DFT results

| Formula | Symmetry | Theory | m*_DOS,h (HSE06) [m_e] |
|---|---|---|---|
| Ag2SiTe2Se | No. 36 | HSE06 with spin-orbit coupling where it matters, at 300 K | 0.93 |
| ordered CdSe0.2S0.8 | No. 160 | HSE06 with spin-orbit coupling where it matters, at 300 K | 0.90 |